Within r2SCAN, La3NiInSbS6 (No. 1) (far pair) is found to have a d_min(Sb–Sb) of 4.769 Å.